TlCuTc2O8 [C2/m] / DFT-r2SCAN / shear modulus 13.0 GPa / Young's modulus 32.7 GPa / Poisson ratio 0.26 / density 5.02 g/cm³ / hydrostatic bulk modulus 18.4 GPa / universal anisotropy index 1.4